DFT results

crystal  space group  functional  plasma frequency [eV]  rms Fermi velocity [×10⁵ m/s]  resistivity times mean free path [×10⁻¹⁶ Ω m²]  lowest plasma frequency [eV]  highest plasma frequency [eV]  resistivity times mean free path along best axis [×10⁻¹⁶ Ω m²]
tetragonal BiIn<sub>9</sub>Mg<sub>2</sub>  P4/mmm  r2SCAN  6.92  10.4  11.4  6.18  7.26  10.5